First-principles data

At the rVV10 level, Ga substituting for In in Np2Pd2In (space group P4/mbm) (1 in 6) (remark: not the ground state; doubtful: the cells may be in different spin or electronic states, so their differences needn't come from the stated change) shows a density of states within about 0.4 eV of the Fermi level of 1.830 states/eV per atom, a spin polarisation near the Fermi level of 65.18 % and a net spin moment of the cell of 46.28 μB.
According to OFR2, ordered Ta0.5Nb0.5Mo4 (space group P4/m) has a theoretical band gap of 0.0 eV.
According to r2SCAN, Al2Pd4MgLa (space group R-3m) has an electrons per atom (filled shells, La 5d) of 2.0, a band centre from the Fermi level (filled shells, La 5d) of -2.07 eV, an electrons per atom (filled shells, La 4f) of 0.2, a band centre from the Fermi level (filled shells, La 4f) of -1.97 eV, an electrons per atom (filled shells, Pd 4d) of 9.4 and a band centre from the Fermi level (filled shells, Pd 4d) of -3.59 eV.
According to mBEEF, Mo2Si (space group I4/mcm) (+5.4% shear strain between [100] and [001]) has a theoretical band gap of 0.0 eV.
At the HSE06 level, Mo4Cu2Sr3O16 (space group P-1) shows a theoretical band gap of 2.6 eV.
According to r2SCAN, glassy tantalum magnesium oxide (Ta0.61Mg0.39O1.915) (remark: a learned potential made the glass) has a static dielectric constant of 16.155.
At the HSE06 level, InTeS (space group P21/c) shows a theoretical band gap of 0.5 eV.
According to r2SCAN, Ca3SiO (space group Imma) has a gap slope with pressure of -34.5 meV/GPa, a theoretical gap slope with log volume of 2.24 eV, a theoretical least direct gap slope with log volume of 2.24 eV and a hydrostatic bulk modulus of 64.8 GPa.
According to r²SCAN+rVV10, RuCs3Cl6 (space group C2/m) has an other spins edge below the valence band top of 0.36 eV and an other spins edge above the conduction band bottom of 1.24 eV.
According to r2SCAN, ScBi2SrO6 (space group R3) has a mean Bader charge (Sr) of 1.61 e, a mean Bader charge (Bi) of 2.02 e, a mean Bader charge (Sc) of 2.09 e and a mean Bader charge (O) of -1.29 e.
At the HSE06 level, MoAcO3 (space group Imma) shows a theoretical least direct gap of 3.12 eV.
At the r2SCAN level, GaRhHfSc (space group P4mm) shows a mean interband ε2 from 800 to 2500 nm of 30.
At the r2SCAN level, Ir6Ca4O19 (space group I23) (remark: only rough, in a semimetal) shows a ratio of the second-greatest to the greatest of the three principal plasma energies of 1.
At the r2SCAN level, WCu3O6 (space group Pa-3) (at 300 K) shows a median free path (heat carriers) of 48 nm, a median speed (heat carriers) of 2.8 km/s and a median lifetime (heat carriers) of 17 ps.
At the r2SCAN level, Bi2YbO4Br (space group P4/mmm) shows an electron mass (in the ab plane) of 23 m_e.
At the r²SCAN with HSE06 band edges level, a Nb_Hf center in HfScCuSe4 (space group Imma) shows a zero phonon line (electron capture at charge +1) of 0.33 eV, a relaxation energy (electron capture at charge +1) of 0.24 eV, a mean phonon energy (electron capture at charge +1) of 18 meV, a lower bound on the Huang Rhys factor (electron capture at charge +1) of 13.3 and a classical barrier to nonradiative capture (electron capture at charge +1) of 0.01 eV.
At the r2SCAN level, GeNb2O6 (space group Cc) (remark: signs depend on the cell's orientation) shows an ions' part of the Pockels coefficient (r13) of 7.03 pm/V, an ions' part of the Pockels coefficient (r53) of 6.75 pm/V, an ions' part of the Pockels coefficient (r11) of 5.96 pm/V, an ions' part of the Pockels coefficient (r51) of 4.91 pm/V, an ions' part of the Pockels coefficient (r62) of 3.32 pm/V and an ions' part of the Pockels coefficient (r42) of 2.37 pm/V.
According to r²SCAN with HSE06 band edges, Ta on La's site in LaTaO4 (space group Cmc21) (in the growth that favours it most) (remark: The perfect crystal gains by a distortion that a defect or a carrier set off in another calculation, so it is probably unstable at 0 K, and these numbers are for the undistorted form) has a formation energy with Fermi level at valence band top (charge +2) of -7.01 eV and a formation energy with Fermi level at valence band top (charge +1) of -2.67 eV.
According to r2SCAN, Au2LaBa (space group P4/mmm) has a states at the Fermi level per eV per atom of its element (Ba 5d) of 1.14, a states at the Fermi level per eV per atom of its element (La 5d) of 1.15, a states at the Fermi level per eV per atom of its element (La 4f) of 0.18 and a states at the Fermi level per eV per atom of its element (Au 5d) of 0.088.
According to r2SCAN, the (100) surface of GaVRu2 (space group Fm-3m) (terminated by half a plane of Ru, with VGa beneath) has a tensile surface stress averaged over directions of 2.7 N/m.
According to r2SCAN, tetragonal spinel LiZnNbO4 (space group P4322) has an elastic constant (C11) of 213 GPa, an elastic constant (C12) of 66.5 GPa, an elastic constant (C13) of 102 GPa, an elastic constant (C33) of 164 GPa, an elastic constant (C44) of 73.8 GPa and an elastic constant (C66) of 29.4 GPa.
According to r2SCAN, the (10-10) surface of TaMnGe (space group P-62m) (11.1 Å film) has a net magnetic moment of 0.9 μB/atom.
According to r2SCAN, Si(PO4)(OH) (space group C2/c) has an electron density of states mass of 0.48 m_e, an effective density of conduction states at 300 K of 8.4e+18 per cm³, a distance to the next conduction band of 1.39 eV, a hole mass of 2.0 m_e, a hole density of states mass of 3.7 m_e and an effective density of valence states at 300 K of 1.8e+20 per cm³.
At the HSE06 level, Pb7S5SeTe (space group R3m) shows a volume of 28 Å³/atom.
According to r2SCAN, NiLa5 (space group Cm) has a magnetisation of 0.006 T and a spin polarisation at Fermi level of 3 %.
At the r²SCAN+rVV10 level, C8H28AgBiBr8N4 (space group P-1) shows an electrons per atom (filled shells, Ag 4d) of 9.9, a band centre from the valence band top (filled shells, Ag 4d) of -2.42 eV, an electrons per atom (filled shells, Bi 6s) of 2.0, a band centre from the valence band top (filled shells, Bi 6s) of -10.22 eV, an electrons per atom (filled shells, Bi 6p) of 1.7 and a band centre from the valence band top (filled shells, Bi 6p) of -4.04 eV.
According to r2SCAN, RbNaNiP2 (space group Cmcm) has an electron density of states mass of 3.8 m_e, an effective density of conduction states at 300 K of 1.9e+20 per cm³, a distance to the next conduction band of 0.00 eV, a hole mass of 0.99 m_e, a hole density of states mass of 2.5 m_e and an effective density of valence states at 300 K of 1e+20 per cm³.
According to r2SCAN, HfMgN2 (space group R-3m) has a bulk modulus of 197 GPa.
According to r2SCAN, GaMn4Ta3 (space group P4/mmm) has a mean Bader charge (Ta) of 0.63 e, a mean Bader charge (Mn) of -0.36 e and a mean Bader charge (Ga) of -0.45 e.
According to r2SCAN, LiF (space group Fm-3m) has a net magnetic moment of 0.0 μB/atom.
According to HSE06, Sn2GeO6 (space group P4_2/mnm) has a net magnetic moment of 0.0 μB/atom.
At the r²SCAN shifted to the HSE06 gap level, BeCdS2 (space group Pmc2_1) shows a refractive index at long wavelengths of 2.29, an electronic permittivity of 5.23, a refractive index at 589 nm of 2.38, a birefringence at long wavelengths of 0.081, a birefringence at 589 nm of 0.093 and a Abbe number of 19.